{"compound": "Ca3AgAu6Ge4", "space_group": "Imm2", "method": "DFT-r2SCAN", "ρλ product along the least favorable axis [×10⁻¹⁶ Ω m²]": 39.1}
{"compound": "monoclinic SnAlAg3", "space_group": "P2_1/m, No. 11", "method": "DFT-r2SCAN", "ρλ product along the least favorable axis [×10⁻¹⁶ Ω m²]": 20.0}
{"compound": "Hf2ZnIn", "space_group": "I4/mmm", "method": "DFT-r2SCAN", "ρλ product along the least favorable axis [×10⁻¹⁶ Ω m²]": 20.1}
{"compound": "orthorhombic Pt3Mg3Sc", "space_group": "Cmmm, No. 65", "method": "DFT-r2SCAN", "ρλ product along the least favorable axis [×10⁻¹⁶ Ω m²]": 27.2}
{"compound": "monoclinic PtRh5Fe6", "space_group": "P2/m, No. 10", "method": "DFT-r2SCAN", "ρλ product along the least favorable axis [×10⁻¹⁶ Ω m²]": 13.1, "degree of transport spin polarisation [%]": 58}
{"compound": "tetragonal PdRuLa2N", "space_group": "P4/mmm, No. 123", "method": "DFT-r2SCAN", "ρλ product along the least favorable axis [×10⁻¹⁶ Ω m²]": 25.4}
{"compound": "monoclinic GaZn2Ba8", "space_group": "C2/m, No. 12", "method": "DFT-r2SCAN", "ρλ product along the least favorable axis [×10⁻¹⁶ Ω m²]": 62.9, "degree of transport spin polarisation [%]": -16}
{"compound": "monoclinic GaInSr2N", "space_group": "P2_1/m, No. 11", "method": "r2SCAN+rVV10", "ρλ product along the least favorable axis [×10⁻¹⁶ Ω m²]": 312}
{"compound": "orthorhombic PtIrSi2", "space_group": "Pmc2_1, No. 26", "method": "DFT-r2SCAN", "ρλ product along the least favorable axis [×10⁻¹⁶ Ω m²]": 46.4}
{"compound": "monoclinic Sn3Au3Ca", "space_group": "P2_1/m, No. 11", "method": "DFT-r2SCAN", "ρλ product along the least favorable axis [×10⁻¹⁶ Ω m²]": 33.7}
{"compound": "Ca6Pd5Cu", "space_group": "Immm", "method": "DFT-r2SCAN", "ρλ product along the least favorable axis [×10⁻¹⁶ Ω m²]": 21.8}
{"compound": "rhombohedral Ni3Sc", "space_group": "R-3m, No. 166", "method": "DFT-r2SCAN", "ρλ product along the least favorable axis [×10⁻¹⁶ Ω m²]": 20.1, "degree of transport spin polarisation [%]": 5}
{"compound": "hexagonal MoP", "method": "DFT-r2SCAN", "ρλ product along the least favorable axis [×10⁻¹⁶ Ω m²]": 12.9}
{"compound": "La2Ge2Bi", "space_group": "P4/mbm", "method": "r2SCAN+rVV10", "ρλ product along the least favorable axis [×10⁻¹⁶ Ω m²]": 33.7}
{"compound": "orthorhombic Pd5SrSi2", "space_group": "Immm, No. 71", "method": "DFT-r2SCAN", "ρλ product along the least favorable axis [×10⁻¹⁶ Ω m²]": 26.2}
{"compound": "tetragonal Pt2LaB2C", "space_group": "I4/mmm, No. 139", "method": "DFT-r2SCAN", "ρλ product along the least favorable axis [×10⁻¹⁶ Ω m²]": 14.0}
{"compound": "Ru3PtAl4", "space_group": "R-3m", "method": "DFT-r2SCAN", "ρλ product along the least favorable axis [×10⁻¹⁶ Ω m²]": 14.4}
{"compound": "orthorhombic SnAu3Ca4", "space_group": "Pmm2, No. 25", "method": "DFT-r2SCAN", "ρλ product along the least favorable axis [×10⁻¹⁶ Ω m²]": 40.5}
{"compound": "triclinic OsBa3O6", "space_group": "P-1, No. 2", "method": "DFT-r2SCAN", "ρλ product along the least favorable axis [×10⁻¹⁶ Ω m²]": 291}
{"compound": "orthorhombic AlPt6Pd5", "space_group": "Cmmm, No. 65", "method": "DFT-r2SCAN", "ρλ product along the least favorable axis [×10⁻¹⁶ Ω m²]": 9.32, "degree of transport spin polarisation [%]": 3}
{"compound": "CaMg14Hf", "space_group": "P4/mmm", "method": "DFT-r2SCAN", "ρλ product along the least favorable axis [×10⁻¹⁶ Ω m²]": 18.1}
{"compound": "tetragonal PtNi3Sr2Sb4", "space_group": "P-4m2, No. 115", "method": "DFT-r2SCAN", "ρλ product along the least favorable axis [×10⁻¹⁶ Ω m²]": 27.5}
{"compound": "Li3SmBi2", "space_group": "P-3m1", "method": "DFT-r2SCAN", "ρλ product along the least favorable axis [×10⁻¹⁶ Ω m²]": 783}
{"compound": "orthorhombic SnNiCa", "space_group": "Pnma, No. 62", "method": "DFT-r2SCAN", "ρλ product along the least favorable axis [×10⁻¹⁶ Ω m²]": 23.4}